r2SCAN run on SnLa2O5 [P21/c] finished: calculated band gap = 2.42 eV
HLE17 run on TiAsSe4 [P2/m] finished: calculated band gap = 0.00 eV